With DFT (LDA), we obtain for trigonal Co-Ni-Pt compound CoNi3Pt2 (P3m1) (remark: another spin order may be lower) a magnetic moment per formula unit of 4.05 μB. With DFT (r2SCAN), we obtain for cubic LiCuPt6O8 (lithium copper platinum oxide) (Pm-3) (remark: the magnetic order is undecided) a magnetic moment per formula unit of 0.00 μB. Calculations on orthorhombic BaMoO3 (barium molybdenum oxide) (C222_1) with r2SCAN+U yield a magnetic moment per formula unit of 0.00 μB. Calculations on triclinic As1 S5 Y1 Zr1 (P-1) with r2SCAN+rVV10 yield a magnetic moment per formula unit of 0.00 μB. Calculations on colquiriite-type LiSrAlF6 with r2SCAN+rVV10 yield a magnetic moment per formula unit of 0.00 μB. Calculations on hexagonal Fe3GaC2 (iron gallium carbide) (P6_3/mmc) with hybrid DFT (HSE06) (remark: another spin order may be lower) yield a magnetic moment per formula unit of 6.49 μB. With r2SCAN+rVV10, we obtain for Mg4TeSe3 (R-3m) a magnetic moment per formula unit of 0.00 μB. Calculations on monoclinic Ag1 Al9 P4 Se8 (C2) with DFT (r2SCAN) yield a magnetic moment per formula unit of 0.00 μB. With r2SCAN+rVV10, we obtain for rhombohedral GaAlO2 (gallium aluminum oxide) (R-3m) a magnetic moment per formula unit of 0.00 μB. With r2SCAN+rVV10, we obtain for Ag2HgSnS4 (Pmn21) a magnetic moment per formula unit of 0.00 μB. Calculations on tetragonal Tl2ZnF4 (thallium zinc fluoride) (I4/mmm) with hybrid DFT (HSE06) yield a magnetic moment per formula unit of 0.00 μB. Calculations on rhombohedral Cd1 Cu1 Ge2 O6 (R3) with DFT (PBE) (remark: another spin order may be lower) yield a magnetic moment per formula unit of 1.0 μB. Calculations on tetragonal BaTa4O6 (barium tantalum oxide) (P4/mmm) with DFT (r2SCAN) yield a magnetic moment per formula unit of 0.00 μB. With HSEsol, we obtain for orthorhombic Br1 I1 Zn1 (Pna2_1) a magnetic moment per formula unit of 0.00 μB. With r2SCAN+U, we obtain for rhombohedral Na2 O14 Os1 Ti4 V1 (R3m) a magnetic moment per formula unit of 0.00 μB. Calculations on orthorhombic Sr4Zr3O10 (strontium zirconium oxide) (Pbca) with hybrid DFT (HSE06) yield a magnetic moment per formula unit of 0.00 μB. With DFT (r2SCAN), we obtain for triclinic ScMn11B (scandium manganese boride) (P1) a magnetic moment per formula unit of 0.00 μB. With PBE+U, we obtain for orthorhombic ScCoF5 (scandium cobalt fluoride) (Cmcm) a magnetic moment per formula unit of 0.00 μB. Calculations on orthorhombic BaPd3Si (barium palladium silicide) (Imma) with r2SCAN+rVV10 yield a magnetic moment per formula unit of 0.00 μB. Calculations on hexagonal Li4BeZnGe2 (lithium beryllium zinc germanide) (P-6m2) with DFT (r2SCAN) yield a magnetic moment per formula unit of 0.00 μB. Calculations on Y7Ga2Te2 (Imm2) with r2SCAN+rVV10 (remark: the magnetic order is undecided) yield a magnetic moment per formula unit of 0.00 μB. Calculations on GdRe2B2 (Fddd) with PBE+U (remark: another spin order may be lower) yield a magnetic moment per formula unit of 7.07 μB. Calculations on PrNiO3 (Pnma) with r2SCAN+U (remark: 4f moments left out) yield a magnetic moment per formula unit of 1.0 μB. With r2SCANh, we obtain for monoclinic Fe1 P2 S6 V1 (C2) (remark: another spin order may be lower) a magnetic moment per formula unit of 1.0 μB.